Simulation summary

| Compound | Symmetry | Theory | Mixing energy relative to TaNbP2 and TaNbN2 in the C2 structure [meV/atom] |
|---|---|---|---|
| N4Nb3P2Ta3 | P1 | LDA | 312.9 |